Calculated properties

orthorhombic Sc6FeRu5 (space group Immm, orthorhombic)
functional: r2SCAN meta-GGA
⟨q_Bader⟩(Sc): 1.47 e
⟨q_Bader⟩(Fe): -0.75 e
⟨q_Bader⟩(Ru): -1.61 e

Co4InO8 (space group C2/m)
functional: r2SCAN+U
⟨q_Bader⟩(Co): 1.55 e
⟨q_Bader⟩(In): 2.03 e
⟨q_Bader⟩(O): -1.03 e

triclinic CsAg5Cl8 (space group P-1, triclinic)
functional: r2SCAN+rVV10
⟨q_Bader⟩(Cs): 0.88 e
⟨q_Bader⟩(Ag): 0.71 e
⟨q_Bader⟩(Cl): -0.56 e

cubic Nb6RhPt (space group Pm-3, cubic)
functional: r2SCAN meta-GGA
⟨q_Bader⟩(Nb): 0.66 e
⟨q_Bader⟩(Rh): -1.79 e
⟨q_Bader⟩(Pt): -2.14 e

Mn3SnBr8 (space group R-3m)
functional: r2SCAN+U+rVV10
⟨q_Bader⟩(Mn): 1.35 e
⟨q_Bader⟩(Sn): 1.18 e
⟨q_Bader⟩(Br): -0.66 e

rhombohedral Li5Sn2 (space group R-3m, rhombohedral)
functional: r2SCAN meta-GGA
⟨q_Bader⟩(Li): 0.85 e
⟨q_Bader⟩(Sn): -2.13 e

rhombohedral La3Ni2Pt7 (space group R-3m, rhombohedral)
functional: r2SCAN meta-GGA
⟨q_Bader⟩(La): 1.60 e
⟨q_Bader⟩(Ni): 0.15 e
⟨q_Bader⟩(Pt): -0.73 e

Y5Ga2Sb2 (space group Cmce)
functional: r2SCAN+rVV10
⟨q_Bader⟩(Y): 1.57 e
⟨q_Bader⟩(Ga): -2.04 e
⟨q_Bader⟩(Sb): -1.89 e